When Li2BeCl4 (phase not stated) is measured, the formation enthalpy is -1320 kJ/mol (298 K). According to r2SCAN meta-GGA, Li2BeCl4 (space group I-42d, no. 122) has a formation energy of -1.88 eV/atom.

According to r2SCAN meta-GGA, La2C2S (space group C2/c, no. 15) has a formation energy of -1.20 eV/atom.

At the r2SCAN meta-GGA level, SrMgAuGa2 (space group Imm2, no. 44) shows a formation energy of -0.58 eV/atom.

According to BEEF-vdW, Ta2NbN3 (space group Cm, no. 8) has a formation energy of -1.08 eV/atom.

At the r2SCAN meta-GGA level, KCrSe2 (space group R-3m, no. 166) shows a formation energy of -1.13 eV/atom.

At the DFT (PBEsol) level, TlInCl2F4 (space group C2/m, no. 12) shows a formation energy of -1.71 eV/atom.

According to rev-vdW-DF2, Na2Bi2O2SSe (space group P4mm) (remark: doubtful: it includes the strain energy of another functional's geometry) has a formation energy of -1.05 eV/atom.

At the r2SCAN meta-GGA level, Y2Al (space group P63/mmc, no. 194) shows a formation energy of -0.32 eV/atom.

According to OFR2, Sc2HfAg (space group P4/mmm) has a formation energy of -0.11 eV/atom.

At the MACE-MPA-0 (machine-learned potential) level, W5Pb (space group Cmmm, no. 65) shows a formation energy of 0.58 eV/atom.

According to r²SCAN+rVV10, a randomly substituted solid solution of GexCu1−xSe (x = 0.75) (space group Pnma, no. 62) (remark: The cell didn't keep the structure that is given, since its atoms moved up to 1.3 Å from their sites, so its values are those of a distorted form) has a formation energy of -0.14 eV/atom.

At the r2SCAN meta-GGA level, Gd2Zn2SbAsO2 (space group P4mm, no. 99) shows a formation energy of -1.91 eV/atom.

At the LAK level, La2AlGaO6 (space group R-3, no. 148) (remark: doubtful: it includes the strain energy of another functional's geometry) shows a formation energy of -3.35 eV/atom.

According to PET-OMAD-S (machine-learned potential), Cs2SnCl4Br2 (space group I4/mmm, no. 139) has a formation energy of -1.52 eV/atom.

According to vdW-DF2, BaCuTeF (space group P4/nmm, no. 129) has a formation energy of -2.08 eV/atom.

According to r²SCAN+D3(BJ)+SOC, Nb6VAl (space group Pm-3, no. 200) has a formation energy of -0.12 eV/atom.